Simulation summary

r2SCAN+rVV10 predicts that the lithium strontium iodide Li₂SrI₄ (I4̄2m) has a cell volume (14 atoms) of 476.0 Å³.

vdW-DF3-opt1 gives TaCu2Al (Cmmm) a cell volume of 109.0 Å³ and a number of atoms in the cell of 8.

DFT-PBEsol gives the Pt-Cu-Sn compound PtCuSn₂ (P3̄m1) a cell volume (Z = 1) of 76.90 Å³ and a volume per atom of 19.22 Å³.

DFT-r2SCAN gives Mn2NiBi2 (P-4m2) a cell volume (5 atoms) of 106.4 Å³.